DFT results

| Compound | Symmetry | measured | Method | Result |
|---|---|---|---|---|
| ZrGeO4 | #88 | - | r2SCAN, quasi-harmonic to first order | mean linear thermal expansion at 300 K by r2SCAN 4.8 10⁻⁶/K; mean linear thermal expansion from 300 to 1000 K by r2SCAN 6.2 10⁻⁶/K; mean Grüneisen parameter at 300 K by r2SCAN 1.12; thermal pressure coefficient at 300 K by r2SCAN 3.17 MPa/K; thermal expansion along a at 300 K by r2SCAN 3.5 10⁻⁶/K; thermal expansion along b at 300 K by r2SCAN 3.5 10⁻⁶/K |
| rock salt BaO | #225 | linear thermal expansion coefficient = 17.8 10⁻⁶/K (mean), Grüneisen parameter = 1.631 (rock salt, 298 K) | r2SCAN, quasi-harmonic to first order | mean linear thermal expansion at 300 K by r2SCAN 15.2 10⁻⁶/K; mean linear thermal expansion from 300 to 1000 K by r2SCAN 15.7 10⁻⁶/K; mean Grüneisen parameter at 300 K by r2SCAN 1.86; thermal pressure coefficient at 300 K by r2SCAN 3.39 MPa/K |
| Cu3Ag | P4/nmm | - | r2SCAN, quasi-harmonic to first order | mean linear thermal expansion at 300 K by r2SCAN 17.2 10⁻⁶/K; mean linear thermal expansion from 300 to 1000 K by r2SCAN 17.9 10⁻⁶/K; mean Grüneisen parameter at 300 K by r2SCAN 2.29; thermal pressure coefficient at 300 K by r2SCAN 7.00 MPa/K |
| Fe3AlH | #221 | - | r2SCAN, quasi-harmonic to first order | mean linear thermal expansion at 300 K by r2SCAN 10.27 10⁻⁶/K; mean linear thermal expansion from 300 to 1000 K by r2SCAN 12.1 10⁻⁶/K; mean Grüneisen parameter at 300 K by r2SCAN 1.42; thermal pressure coefficient at 300 K by r2SCAN 4.48 MPa/K |